{"compound": "TiCo5", "space_group": "Cmmm", "method": "r2SCAN", "max. atomic moment [Bohr magnetons]": 1.80, "net magnetization [T]": 1.17, "modulus of the electron spin polarization P(EF) [%]": 49, "FM stabilisation energy against the most favourable competing order [meV per magnetic atom]": 135}
{"compound": "Ti2Ni3Zn", "space_group": "P-3m1", "method": "r2SCAN", "remark": "the magnetic order is undecided", "max. atomic moment [Bohr magnetons]": 0.17, "net magnetization [T]": 0.00, "modulus of the electron spin polarization P(EF) [%]": 0.00, "FM stabilisation energy against the most favourable competing order [meV per magnetic atom]": 0.0}
{"compound": "mullite-type Bi₂Fe₂Al₂O₉", "method": "r2SCAN+U", "max. atomic moment [Bohr magnetons]": 3.73, "net magnetization [T]": 0.00, "FM stabilisation energy against the most favourable competing order [meV per magnetic atom]": -119}
{"compound": "Cu₈FeGa₇O₁₆", "space_group": "P1", "method": "HSEsol", "remark": "the magnetic order is undecided", "max. atomic moment [Bohr magnetons]": 3.75, "net magnetization [T]": 0.16, "FM stabilisation energy against the most favourable competing order [meV per magnetic atom]": 0.0}
{"compound": "Ca₂AgNi₂V₃O₁₂", "space_group": "P2₁/c", "method": "r2SCAN+U", "max. atomic moment [Bohr magnetons]": 1.70, "net magnetization [T]": 0.00, "FM stabilisation energy against the most favourable competing order [meV per magnetic atom]": -5}
{"compound": "YCo₂Ge₂", "space_group": "I4/mmm", "method": "r2SCAN", "max. atomic moment [Bohr magnetons]": 0.92, "net magnetization [T]": 0.00, "modulus of the electron spin polarization P(EF) [%]": 0.00, "FM stabilisation energy against the most favourable competing order [meV per magnetic atom]": -30}
{"compound": "CoRuGa₂", "space_group": "Fm-3m", "method": "r2SCAN", "max. atomic moment [Bohr magnetons]": 0.88, "net magnetization [T]": 0.00, "modulus of the electron spin polarization P(EF) [%]": 0.00, "FM stabilisation energy against the most favourable competing order [meV per magnetic atom]": -27}
{"compound": "TiNi₆Cu", "space_group": "P4/mmm", "method": "r2SCAN", "max. atomic moment [Bohr magnetons]": 0.40, "net magnetization [T]": 0.25, "modulus of the electron spin polarization P(EF) [%]": 61, "FM stabilisation energy against the most favourable competing order [meV per magnetic atom]": 22}
{"compound": "MnCo₅Al₄", "space_group": "P4/mmm", "method": "r2SCAN", "remark": "the magnetic order is undecided", "max. atomic moment [Bohr magnetons]": 3.17, "net magnetization [T]": 0.49, "modulus of the electron spin polarization P(EF) [%]": 40, "FM stabilisation energy against the most favourable competing order [meV per magnetic atom]": 0.0}
{"compound": "V₂WO₇", "space_group": "P2₁/c", "method": "r2SCAN+U", "remark": "the magnetic order is undecided", "max. atomic moment [Bohr magnetons]": 0.87, "net magnetization [T]": 0.00, "FM stabilisation energy against the most favourable competing order [meV per magnetic atom]": 0.0}
{"compound": "MnCoNi₆", "space_group": "Fm-3m", "method": "r2SCAN", "max. atomic moment [Bohr magnetons]": 3.51, "net magnetization [T]": 1.31, "modulus of the electron spin polarization P(EF) [%]": 64, "FM stabilisation energy against the most favourable competing order [meV per magnetic atom]": 24}
{"compound": "Cs2TiCl4", "space_group": "Pnma", "method": "r2SCAN+U", "remark": "the magnetic order is undecided", "max. atomic moment [Bohr magnetons]": 1.51, "net magnetization [T]": 0.09, "FM stabilisation energy against the most favourable competing order [meV per magnetic atom]": 0.0}